According to r2SCAN+rVV10, FrGa3Cl8 (space group No. 12) has a unit-cell volume (24 atoms) of 753.1 Å³.